{"compound": "Lu15AgTi16O56", "space_group": "C2/m", "method": "r²SCAN", "total spin moment [μB per formula unit]": 0.00}
{"compound": "tetragonal Al2MnAg", "space_group": "P4/mmm, No. 123", "method": "r²SCAN", "remark": "other calculations of this phase find no net moment", "net magnetic moment [μB per formula unit]": 2.74}
{"compound": "Fe4SbAs", "space_group": "P4mm", "method": "GGA-PBE", "remark": "another spin order may be lower", "total magnetic moment [μB per formula unit]": 7.05}
{"compound": "Fe8OsAl6Si9", "space_group": "P-1", "method": "r²SCAN", "net magnetisation per formula unit [μ_B]": 0.00}
{"compound": "ZnAlAsSe", "space_group": "Pmn21", "method": "HSE06", "net moment per formula unit [μB]": 0.00}
{"compound": "monoclinic Sr5Cu12HgSi6Se24", "space_group": "C2, No. 5", "method": "r²SCAN", "total spin moment [μB per formula unit]": 0.00}
{"compound": "orthorhombic Ba5Zn6", "space_group": "Cmmm, No. 65", "method": "revTPSS", "magnetic moment per formula unit [μB]": 0.00}
{"compound": "Ba4BiGaSb2O12", "space_group": "P4/m", "method": "r²SCAN+rVV10", "total spin moment [μB/formula unit]": 0.00}
{"compound": "rhombohedral dibismuth tritelluride", "space_group": "R-3m, No. 166", "method": "rev-vdW-DF2", "total magnetic moment [μB/formula unit]": 0.00}
{"compound": "orthorhombic CoNi3Au2Cu2N2", "space_group": "Fmmm, No. 69", "method": "HSE06", "remark": "doubtful; another spin order may be lower", "magnetic moment [μB/formula unit]": 1.23}
{"compound": "orthorhombic CaMg3S4", "space_group": "Pmn21, No. 31", "method": "HSE06", "magnetic moment [μB/formula unit]": 0.00}
{"compound": "trigonal Bi4As2S3", "space_group": "P-3m1, No. 164", "method": "r²SCAN+rVV10", "total spin moment [μB/formula unit]": 0.00}
{"compound": "monoclinic Sc2Cr4Al3C3", "space_group": "C2/m, No. 12", "method": "r²SCAN", "magnetic moment per formula unit [μB]": 0.00}
{"compound": "chalcopyrite CdSiSb2", "method": "HSE06+D3", "total magnetic moment [μB/formula unit]": 0.00}
{"compound": "rhombohedral Zr2IrAl3", "space_group": "R-3m, No. 166", "method": "r²SCAN", "net magnetic moment [μB per formula unit]": 0.00}
{"compound": "CoSn", "space_group": "P6/mmm", "method": "r²SCAN", "remark": "the magnetic order is undecided", "net magnetisation per formula unit [μ_B]": 0.00}